First-principles data

Within AM05, CsGdHgSe₃ (#63) is found to have a spin moment of Gd of 6.87 μB.